DFT results

r2SCAN meta-GGA predicts that the Co-Rh-Ir compound CoRh2Ir2 (P4/nmm) has a cell volume (10 atoms) of 134.4 Å³.

r2SCAN+U+rVV10 gives the copper beryllium fluoride CuBeF4 (P2_1/c) a unit cell volume (Z = 4) of 265.7 Å³.

r2SCAN meta-GGA predicts that Ag2HgGeSOTe2 (P1) (remark: doubtful: it relaxed to a cell whose proportions differ from the given one's by over 8%) has a volume of the conventional unit cell (8 atoms) of 194.8 Å³.

optB86b-vdW predicts that the tin silicide Sn5Si3 (P-43m) has a cell volume V (8 atoms) of 236.6 Å³ and a volume per atom of 29.57 Å³.